Computed values

r²SCAN gives CrCoN₂ (R3m) (remark: metallic, and in good metals electrons carry most of the heat) a bulk over shear modulus of 3.79, a longitudinal sound speed of 6.75 km/s, a transverse sound speed of 2.98 km/s, a mean sound speed of 3.36 km/s, a Debye temperature of 461 K and a minimum lattice thermal conductivity of 1.5 W/(m K).

r²SCAN predicts that nowackiite (Zn₃Cu₆As₄S₁₂) has a bulk over shear modulus of 2.19, a longitudinal sound speed of 5.03 km/s, a transverse sound speed of 2.68 km/s, a mean sound speed of 2.99 km/s, a Debye temperature of 334 K and a minimum lattice thermal conductivity of 0.81 W/(m K).